First-principles data

[DFT-PBEsol] GdScCu4 (Pmna): unit cell volume = 388.3 Å³, number of atoms in the cell = 24, volume per atom = 16.18 Å³
[DFT (LDA)] SiGe3O8 (Immm): unit cell volume = 211.6 Å³, number of formula units Z = 2
[r2SCAN+rVV10] NdBi3O4Br4 (Amm2): unit cell volume = 502.8 Å³, number of formula units Z = 2
[PET-MAD-S 1.6 (machine-learned potential)] CdZn4Se5 (R3m): unit cell volume (hexagonal axes) = 716.2 Å³, number of formula units Z = 3, volume per atom = 23.87 Å³
[DFT-r2SCAN] Y3PdSi2 (Pnma): unit cell volume (Z = 4) = 550.6 Å³
[SevenNet-0 (machine-learned potential)] orthorhombic cadmium metastannate: unit cell volume = 253.6 Å³, number of atoms in the cell = 20
[DFT-r2SCAN] NiPS (P213): unit cell volume = 170.5 Å³, number of atoms in the cell = 12, volume per atom = 14.21 Å³
[DFT-r2SCAN] Fe3TiS4 (P-43m): unit cell volume = 164.6 Å³, number of atoms in the cell = 8
[DFT-r2SCAN] Pb2GeSn (R-3m): unit cell volume (hexagonal axes) = 847.9 Å³, number of atoms in the cell = 24
[r2SCAN+rVV10] BaMg2Sb2 (I4/mmm): unit cell volume (10 atoms) = 304.8 Å³, volume per atom = 30.48 Å³
[DFT-PBEsol] RhNbO4 (I41md): unit cell volume = 266.3 Å³, number of atoms in the cell = 24
[DFT-r2SCAN] MnVF6 (R-3): unit cell volume (hexagonal axes, 24 atoms) = 300.0 Å³
[r2SCAN+D3(BJ)] Nb4Si3GeSe4 (I-42m): unit cell volume = 441.5 Å³, number of formula units Z = 2
[DFT (LDA)] Sn2GeSiS8 (Cmm2): unit cell volume = 487.5 Å³, number of formula units Z = 2
[AM05] BaCaPCl (R3m): unit cell volume (hexagonal axes, Z = 3) = 355.5 Å³
[r2SCAN+rVV10] La4GaSe3 (Pm-3m): unit cell volume (8 atoms) = 229.9 Å³
[HSEsol] SrPtCuZn (R3m): unit cell volume (hexagonal axes, Z = 3) = 253.9 Å³
[DFT-r2SCAN] V3B4 (Immm): unit cell volume = 118.3 Å³, number of formula units Z = 2
[DFT-r2SCAN] AlGaN2 (P3m1): unit cell volume = 43.67 Å³, number of formula units Z = 1
[DFT-PBE] Y2Cr17C3 (R-3m): unit cell volume (hexagonal axes, 66 atoms) = 827.0 Å³
[PET-MAD-S 1.6 (machine-learned potential)] KAgCaSeS (P-1): unit cell volume = 302.6 Å³, number of atoms in the cell = 10, volume per atom = 30.26 Å³
[HSEsol] LaGaN2 (P3121): unit cell volume = 177.4 Å³, number of formula units Z = 3, volume per atom = 14.78 Å³
[DFT-r2SCAN] V2RhGe (P21/m): unit cell volume (Z = 2) = 109.5 Å³, volume per atom = 13.69 Å³
[DFT-HSE06] rock-salt yttrium monotelluride (Fm-3m): unit cell volume (8 atoms) = 231.2 Å³, volume per atom = 28.90 Å³